{"compound": "orthorhombic Cd2HgTe2Se", "space_group": "Cmc21, orthorhombic", "method": "HSE06 with spin–orbit coupling", "Seebeck tensor component Saa at 600 K without doping [uV/K]": -524, "Seebeck tensor component Saa at 900 K without doping [uV/K]": -344, "intrinsic b-axis thermopower at 600 K [uV/K]": -502, "intrinsic b-axis thermopower at 900 K [uV/K]": -336, "thermoelectric power of the undoped crystal parallel to the c axis at 600 K [uV/K]": -554, "thermoelectric power of the undoped crystal parallel to the c axis at 900 K [uV/K]": -367}
{"compound": "Fe7Al(PO4)8", "space_group": "P1", "system": "(100) surface", "method": "r²SCAN+U", "surface energy γ [J m⁻²]": 0.67}
{"compound": "CuAgCdGeSe2Te2", "space_group": "P1", "system": "-1% uniaxial strain along [010]", "method": "r2SCAN meta-GGA", "length of lattice vector a [Å]": 6.111, "lattice parameter b [Å]": 6.045, "length of lattice vector c [Å]": 7.246, "density [g cm⁻³]": 5.841, "mean distance to the closest neighbouring atom [Å]": 2.511, "shortest Ag–neighbor distance in the first coordination shell [Å]": 2.622}
{"compound": "orthorhombic intermetallic LaMg4Pt", "space_group": "Pmma, orthorhombic", "method": "r2SCAN meta-GGA", "colour parameter L*": 83, "redness (a*)": 3, "CIELAB b* (+ yellow, − blue)": 3, "chroma C*": 4}
{"compound": "tetragonal Cu2CdTiTe4 (copper cadmium titanium telluride)", "space_group": "P-42m, tetragonal", "system": "temperature: 600, bands: hse06, carriers: holes, doping: 19", "method": "strained cells' levels (r²SCAN, without spin-orbit coupling)", "valence-band deformation potential [eV]": 1.7}
{"compound": "tetragonal SrRuCuSi2 (strontium ruthenium copper silicide)", "space_group": "I-4m2, tetragonal", "method": "HSE06 hybrid DFT", "remark": "doubtful: it includes the strain energy of another functional's geometry", "enthalpy of formation [eV atom⁻¹]": -0.44}
{"compound": "tetragonal TiRb2ClBr5", "space_group": "I4mm, tetragonal", "system": "constrained to the Rb2ZrClBr5 lattice", "method": "r2SCAN meta-GGA", "median energy of optical excitations [eV]": 6.147}
{"compound": "C26H31N3O6", "space_group": "P1", "method": "r²SCAN+rVV10 shifted to the HSE06 gap", "lowest photon energy with direct absorption coefficient α_dir ≥ 1 μm⁻¹ [eV]": 3.97, "theoretical onset energy in excess of the band gap Eg [eV]": 0.06, "lowest photon energy with direct absorption coefficient α_dir ≥ 10 μm⁻¹ [eV]": 3.97, "direct contribution to the absorption coefficient at 589 nm [per μm]": 0.00, "η_max of an ideal 0.5 μm thick solar cell (direct transitions only) [%]": 0.0}